Computed values

At the PBE level, GaAlS3 (space group C2/m) shows a unit-cell volume (Z = 4) of 390.7 Å³.

According to r²SCAN, La8Sb3I8 (space group P-3m1) has a conventional cell volume (19 atoms) of 801.4 Å³ and a volume per atom of 42.18 Å³.